Crystal & Space group & Theory & E_f [eV/atom] \\
\hline
ZrSnSeS₃ & Pmn2₁ & r2SCAN+rVV10 & -1.06 \\
ordered PdIn₀.₇₅Al₀.₂₅ & R3 & DFT-r2SCAN & -0.62 \\
ZnTa2O6 & C2 & DFT-PBEsol & -2.53 \\
KLiAl₂Cl₈ & R-3 & r2SCAN+rVV10 & -2.02 \\
OsAg₂CuO₄ & P2/m & DFT-r2SCAN & -0.59 \\
orthorhombic CaPbO₃ & - & DFT-r2SCAN & -1.95 \\
TbEr₃Br₆ & P2/m & r2SCAN+rVV10 & -1.71 \\
Co₂Sn₂Ge & P6/mmm & DFT-r2SCAN & 0.02 \\
K₂SrSnS₄ & I-42m & r2SCAN+D3(BJ) & -1.50 \\
TcIr & P-6m2 & DFT-r2SCAN & -0.23 \\
ordered Ga₀.₇₅Al₀.₂₅P & I-42m & DFT-HSE06 & -0.57 \\
LiU₃O₈ & Amm2 & r2SCAN+U & -3.35 \\